First-principles data

At the HSE06+D3 level, monoclinic SrSnS2 (P21/m, monoclinic) shows a unit-cell volume of 202.6 Å³ and a number of atoms in the cell of 8.
According to r2SCAN+rVV10, hexagonal PbO (P63/m, hexagonal) has a unit cell volume (Z = 6) of 255.4 Å³.
According to r2SCAN+SOC, rhombohedral Nb2W3 (R-3m, rhombohedral) has a unit cell volume (hexagonal axes, 15 atoms) of 248.6 Å³ and a volume per atom of 16.57 Å³.
At the PET-MAD-S 1.6 (machine-learned potential) level, monoclinic Zr4Hf3N7 (C2/m, monoclinic) shows a unit-cell volume of 334.3 Å³ and a number of atoms in the cell of 28.
At the r2SCAN level, tetragonal MgPt4AgSb (P4/mmm, tetragonal) shows a cell volume (Z = 1) of 120.6 Å³.
At the r2SCAN level, TlSn4 (R-3m) shows a unit cell volume (hexagonal axes) of 504.5 Å³ and a number of formula units Z of 3.
At the r2SCAN level, hexagonal LiHgAs (P63mc, hexagonal) shows a cell volume V (Z = 2) of 124.3 Å³.
According to PET-OMAD-S (machine-learned potential), CaPdAg4 (F-43m) has a unit-cell volume of 444.7 Å³ and a number of atoms in the cell of 24.
At the LDA level, B1 ZrN shows a volume of the conventional unit cell of 91.77 Å³, a number of atoms in the cell of 8 and a volume per atom of 11.47 Å³.
According to PBEsol, Mn2Co3Al (Cmmm) has a conventional cell volume of 133.4 Å³, a number of atoms in the cell of 12 and a volume per atom of 11.11 Å³.
At the AM05 level, cubic AlVO4 (Fd-3m, cubic) shows a unit cell volume (Z = 8) of 529.1 Å³.
At the r2SCAN+rVV10 level, trigonal CsVMoCl6 (P3m1, trigonal) shows a volume of the unit cell of 262.7 Å³ and a number of formula units Z of 1.
According to BEEF-vdW, orthorhombic Ti2Cu3Al (Cmmm, orthorhombic) has a unit cell volume (Z = 2) of 172.2 Å³.
According to r2SCAN+rVV10, hexagonal RhO(CO2)2 (P63/mmc, hexagonal) has a volume of the unit cell of 258.9 Å³ and a number of atoms in the cell of 16.
According to PBEsol, monoclinic La2Cl3Br3 (Pm, monoclinic) has a volume of the conventional unit cell of 223.1 Å³ and a number of formula units Z of 1.
At the MACE-MPA-0 (machine-learned potential) level, hexagonal Ni3CuBi2 (P-6m2, hexagonal) shows a conventional cell volume (6 atoms) of 98.48 Å³.
At the optB88-vdW level, WMoSe4 (P-6m2) shows a cell volume of 128.3 Å³ and a number of formula units Z of 1.
At the MACE-MPA-0+D3(BJ) (machine-learned potential) level, Ga4Se3S (Cm) shows a volume of the unit cell (16 atoms) of 382.2 Å³ and a volume per atom of 23.89 Å³.
According to PBE, ScBiO2Se (Cmcm) has a unit cell volume (20 atoms) of 354.3 Å³.
According to r2SCAN, cubic Mo12Al3Ir (Fm-3, cubic) has a unit cell volume (64 atoms) of 976.6 Å³.
According to r2SCAN+rVV10, orthorhombic KSrP (Pnma, orthorhombic) has a unit cell volume of 402.0 Å³ and a number of formula units Z of 4.
At the HSE06 level, CrAl2Ga2 (Fmmm) shows a unit cell volume (20 atoms) of 353.0 Å³.
At the PET-OMat-S (machine-learned potential) level, Ti3FeSi4 (R3) shows a cell volume (hexagonal axes, Z = 3) of 340.8 Å³ and a volume per atom of 14.20 Å³.
At the PBE level, spinel CdIn2O4 (Fd-3m, cubic) shows a volume of the unit cell (Z = 8) of 809.1 Å³.
At the MACE-MPA-0 (machine-learned potential) level, V6IrCo (I4/mmm) shows a unit-cell volume (Z = 2) of 210.4 Å³ and a volume per atom of 13.15 Å³.
At the MACE-MPA-0 (machine-learned potential) level, KNaO (Cmmm) shows a cell volume V of 258.4 Å³ and a number of formula units Z of 4.
According to PET-OMat-S+D3(BJ) (machine-learned potential), Cd2Hg3Se5 (I-4m2) has a volume of the unit cell of 584.0 Å³, a number of atoms in the cell of 20 and a volume per atom of 29.20 Å³.
According to LDA, In3PAs2 (I-4m2) has a conventional cell volume of 320.5 Å³, a number of formula units Z of 2 and a volume per atom of 26.71 Å³.
At the r2SCAN level, orthorhombic CaNd3Te4 (Cmmm, orthorhombic) shows a cell volume of 513.4 Å³, a number of atoms in the cell of 16 and a volume per atom of 32.09 Å³.
At the PBEsol level, Nb3S (Pm-3n) shows a volume of the unit cell of 124.8 Å³ and a number of atoms in the cell of 8.
At the PET-OMat-S (machine-learned potential) level, cubic Os3Al (Fm-3m, cubic) shows a volume of the conventional unit cell (Z = 4) of 231.0 Å³.
At the MS1 level, orthorhombic RuPtO4 (Cmmm, orthorhombic) shows a unit cell volume of 129.0 Å³, a number of atoms in the cell of 12 and a volume per atom of 10.75 Å³.